r2SCAN+rVV10 gives KLaMnTe3 [Cmcm] a magnetic moment of 0.00 μB/formula unit.
HSE06 gives VCu3Te3Se [R3m] a magnetic moment of 0.00 μB/formula unit.
r2SCAN gives ZrGaF7 [Cmme] a magnetic moment of 0.00 μB/formula unit.
PBE gives SnMgEr [I4/mmm] (remark: 4f moments left out) a magnetic moment of 0.00 μB/formula unit.